cubic Fe7Si6Zr4 (Im-3m); r2SCAN; E_above_hull: 80 meV atom⁻¹; cohesive energy Ec: 5.41 eV/atom; electronic DOS g(EF): 0.42 per eV per atom; bare electronic specific heat coefficient γ: 16.8 mJ/(mol K²); calculated density: 6.36 g/cc
Nb2RhPt6 (C2/m); r2SCAN; E_above_hull: 37 meV atom⁻¹; cohesive energy Ec: 6.44 eV/atom; electronic DOS g(EF): 0.51 per eV per atom; bare electronic specific heat coefficient γ: 10.71 mJ/(mol K²); calculated density: 17.38 g/cc; formation enthalpy with spin-orbit coupling: -0.598 eV/atom
BaPdPtAu3 (P-6m2); r2SCAN; E_above_hull: 27 meV atom⁻¹; cohesive energy Ec: 4.20 eV/atom; electronic DOS g(EF): 0.27 per eV per atom; bare electronic specific heat coefficient γ: 3.78 mJ/(mol K²); calculated density: 13.63 g/cc; formation enthalpy with spin-orbit coupling: -0.519 eV/atom
hexagonal InPd2Zn3 (P6/mmm); r2SCAN; E_above_hull: 100 meV atom⁻¹; cohesive energy Ec: 2.87 eV/atom; electronic DOS g(EF): 0.36 per eV per atom; bare electronic specific heat coefficient γ: 5.10 mJ/(mol K²); calculated density: 8.98 g/cc
rhombohedral AsBiSn2 (R-3m); r²SCAN+rVV10; E_above_hull: 80 meV atom⁻¹; cohesive energy Ec: 3.11 eV/atom; electronic DOS g(EF): 0.45 per eV per atom; bare electronic specific heat coefficient γ: 4.20 mJ/(mol K²); calculated density: 7.98 g/cc; formation enthalpy with spin-orbit coupling: 0.025 eV/atom
trigonal HfNZr (P3m1); r2SCAN; E_above_hull: 20 meV atom⁻¹; cohesive energy Ec: 6.96 eV/atom; electronic DOS g(EF): 0.82 per eV per atom; bare electronic specific heat coefficient γ: 5.76 mJ/(mol K²); calculated density: 9.85 g/cc; formation enthalpy with spin-orbit coupling: -1.352 eV/atom
orthorhombic CuGa2Ru (Cmme); r2SCAN; E_above_hull: 45 meV atom⁻¹; cohesive energy Ec: 4.25 eV/atom; electronic DOS g(EF): 0.31 per eV per atom; bare electronic specific heat coefficient γ: 2.92 mJ/(mol K²); calculated density: 9.43 g/cc
rhombohedral C2TeY4 (R-3m); r²SCAN+rVV10; E_above_hull: 55 meV atom⁻¹; cohesive energy Ec: 5.81 eV/atom; electronic DOS g(EF): 0.44 per eV per atom; bare electronic specific heat coefficient γ: 7.21 mJ/(mol K²); calculated density: 5.26 g/cc; formation enthalpy with spin-orbit coupling: -0.768 eV/atom